Ca$_{10}$P$_{6}$O$_{24}$Te in P-3, #147 by r2SCAN -> basal-plane hole effective mass 9.5 mₑ